Computed values

| Compound | Space group | Case | Theory | κ_lat (a axis) [W m⁻¹ K⁻¹] | b-direction phonon thermal conductivity kph [W m⁻¹ K⁻¹] | c-axis lattice thermal conductivity [W m⁻¹ K⁻¹] | lab value |
|---|---|---|---|---|---|---|---|
| CrSnO(BO₃) | Pnma | 600 K | r2SCAN+U | 3.6 | 5.8 | 4.2 | - |
| In₂Se₃ | R-3c | 300 K | r2SCAN+rVV10 | 1.9 | 1.9 | 2.4 | In2Se3 (α): thermal conductivity 1.05 W/(m K) (300 K); In2Se3 (β, R-3m): thermal conductivity 60 W/(m K) (in the basal plane, 35 nm thick layer, micro-Raman with FEA) |